formula & symmetry & method & optical anisotropy Δn & RI & lab value \\
\hline
Te₄O₉ & R3̄, rhombohedral & r2SCAN, of the electrons alone, at long wavelengths & 0.346 & 2.157 & - \\
Na₂LuScO₄ & P2/m, monoclinic & HSE06, of the electrons alone, at long wavelengths & 0.199 & 1.817 & - \\
RbBiO₂ & C2/c, monoclinic & HSE06, of the electrons alone, at long wavelengths & 0.291 & 1.850 & - \\
cubic perovskite lithium barium fluoride & - & r2SCAN, of the electrons alone, at long wavelengths & 0.000 & 1.587 & refractive index = 1.5 (at 589 nm) \\